DFT results

Task: estimate the r²SCAN result for VCrAl (space group I4mm).
Answer: unit cell volume (Z = 2) 84.00 Å³ and volume per atom 14.00 Å³

Q: What does r²SCAN give for SrAgAl (space group C2/m)?
A: The unit cell volume (48 atoms) is 1212 Å³.